First-principles data

According to DFT (r2SCAN), Mg4Ba2GeSi3 in P-4m2 has an electrons per atom (filled shells, Ba 5p) of 6.0, a band centre from the Fermi level (filled shells, Ba 5p) of -13.43 eV, an electrons per atom (filled shells, Ge 4s) of 1.8, a band centre from the Fermi level (filled shells, Ge 4s) of -8.10 eV, an electrons per atom (filled shells, Ge 4p) of 3.6 and a band centre from the Fermi level (filled shells, Ge 4p) of -2.13 eV.